{"compound": "TlPbTe2F2", "space_group": "P4mm", "method": "r2SCAN+rVV10", "average volume per atom [Å³/atom]": 27.0}
{"compound": "C3 Hf2 Zr1", "space_group": "I4/mmm", "method": "rSCAN", "N(E) within ~0.2 eV of EF [states/eV per atom]": 0.114}
{"compound": "Nd1 O4 Pa1", "space_group": "P4/mmm", "method": "DFT-HSE06", "remark": "4f levels left out", "calculated E_gap [eV]": 3.77}
{"compound": "Mg3ZnO4", "space_group": "P4/mmm", "system": "-0.8% biaxial strain in the (001) plane", "method": "PBEsol on HSE06 bands + spin-orbit coupling", "orientation-averaged electron mobility at room temperature [cm² V⁻¹ s⁻¹]": 246.1, "mean electron mobility in the plane of strain at room temperature [cm² V⁻¹ s⁻¹]": 257.2, "electron drift mobility at room temperature, perpendicular to the strain plane [cm² V⁻¹ s⁻¹]": 223.9}
{"compound": "Ca1 Te2", "space_group": "P4/nmm", "method": "r2SCAN+rVV10", "ρ [g/cm^3]": 5.39, "cohesion energy [eV per atom]": 3.52, "density of states at the Fermi level [per eV per atom]": 0.649}
{"compound": "B1 Fe2 Si1 Ti1", "space_group": "Cmcm", "method": "DFT-r2SCAN", "ρ [g/cm^3]": 5.50, "ΔE vs. competing phases [meV atom⁻¹]": 391, "cohesion energy [eV per atom]": 5.20, "density of states at the Fermi level [per eV per atom]": 0.50}
{"compound": "Ge1 Pt1 Se1", "space_group": "Pca21", "method": "DFT-PBE", "magnetic moment [μB per atom]": 0.00}
{"compound": "F6 Ti1 V1", "space_group": "P312", "system": "transition: Curie", "method": "r2SCAN+U fit to orders", "Curie-Weiss temperature from energy mapping [K]": 112, "spin-wave bandwidth (total-energy mapping method) [meV]": 26, "spin-wave stiffness D from energy mapping [meV Å²]": 111}
{"compound": "Co7 Ir1", "space_group": "P-6m2", "method": "PET-OMat-S (machine-learned potential)", "frequency of the lowest Γ-point optical mode (negative values denote imaginary frequencies) [cm^-1]": 52.50}
{"compound": "Be7 C2 Ni1", "space_group": "I4/mmm", "system": "nonmagnetic calculation", "method": "DFT-r2SCAN", "ρ [g/cm^3]": 3.25, "cohesion energy [eV per atom]": 4.75, "density of states at the Fermi level [per eV per atom]": 0.11}
{"compound": "Pt1 Ra4 Se3", "space_group": "Pm-3m", "method": "r2SCAN+rVV10", "ρ [g/cm^3]": 7.28, "ΔE vs. competing phases [meV atom⁻¹]": 49, "cohesion energy [eV per atom]": 4.44}
{"compound": "Cu1 Ir2 W1", "space_group": "P4/mmm", "method": "DFT-PBEsol", "N(E) within ~0.2 eV of EF [states/eV per atom]": 0.781, "average Fermi velocity [10⁵ m/s]": 5.320, "isotropic shear modulus μ (Hill approximation) [GPa]": 140.4, "E_VRH [GPa]": 362.9, "second-order elastic constant C11 [GPa]": 534.9, "second-order elastic constant C12 [GPa]": 134.6}